Computed values

rhombohedral Fe3MnNi2O24P6 (space group R3, #146) / r²SCAN+U / unit cell volume (hexagonal axes): 1269 Å³ / number of formula units Z: 3
Mo4N3 (space group Imm2) / r2SCAN / unit-cell volume: 151.9 Å³ / number of formula units Z: 2
triclinic Co2Mn2Nb2O9 (space group P1, #1) / PBE+U / unit cell volume (Z = 2): 349.8 Å³
cubic CaF6Sn (space group Fm-3m, #225) / PBEsol / conventional cell volume: 600.2 Å³ / number of formula units Z: 4
cubic CaCl2 (space group Pa-3, #205) / r²SCAN+rVV10 / cell volume V (12 atoms): 304.7 Å³ / volume per atom: 25.39 Å³
Ba4SeSTe2 (space group Pmm2) / PET-OMat-S (machine-learned potential) / unit cell volume: 319.7 Å³ / number of formula units Z: 1
monoclinic Ga2InTe3 (space group C2/m, #12) / rev-vdW-DF2 / cell volume V (Z = 4): 773.6 Å³
CrO2Pd delafossite / r2SCAN / conventional cell volume (hexagonal axes): 133.9 Å³ / number of formula units Z: 3
cubic LaO2 (space group Fm-3m, #225) / MS1 / volume of the unit cell: 188.9 Å³ / number of formula units Z: 4
triclinic BaBiLaO6Sr (space group P-1, #2) / r²SCAN+rVV10 / unit-cell volume (Z = 2): 326.8 Å³
ZrSSe (space group Pmn21) / HSE06+D3(BJ) / unit cell volume (12 atoms): 275.5 Å³
monoclinic OsSSb (space group P2_1/c, #14) / r2SCAN / cell volume (12 atoms): 223.9 Å³
cubic F6PtSr (space group Fm-3m, #225) / LDA / conventional cell volume: 615.0 Å³ / number of atoms in the cell: 32
cubic perovskite CrLaO3 / r²SCAN+U / cell volume: 58.15 Å³ / number of atoms in the cell: 5
orthorhombic AgCuSn2 (space group Pnnm, #58) / WC / cell volume V (Z = 2): 165.6 Å³
tetragonal AgBaHfLiS4 (space group P-42c, #112) / MACE-MPA-0 (machine-learned potential) / unit cell volume (Z = 2): 400.7 Å³
orthorhombic Fe2Ni5Pt (space group Pmm2, #25) / PET-OMat-S (machine-learned potential) / unit cell volume: 187.6 Å³ / number of atoms in the cell: 16
tetragonal PaSb2 (space group P4/nmm, #129) / r2SCAN / cell volume V (Z = 2): 164.4 Å³
rhombohedral Bi2PbS4 (space group R-3m, #166) / r2SCAN / unit-cell volume (hexagonal axes, Z = 3): 568.1 Å³
Ta6V8Ge3C10As3 (space group Pm) / r2SCAN / unit-cell volume (30 atoms): 363.0 Å³
monoclinic ordered GeSb2S1.5Te2.5 (space group Pm, #6) / rev-vdW-DF2 / cell volume: 396.3 Å³ / number of atoms in the cell: 14
Cs2LiBiCl6 (space group Fm-3m) / r²SCAN+rVV10 / unit cell volume (Z = 4): 1157 Å³
Ba4PaIr3O12 (space group R-3m) / r2SCAN / unit-cell volume (hexagonal axes): 883.8 Å³ / number of atoms in the cell: 60
WVO4 (space group Pbcn) / r2SCAN (remark: not the ground state) / unit cell volume: 252.7 Å³ / number of atoms in the cell: 24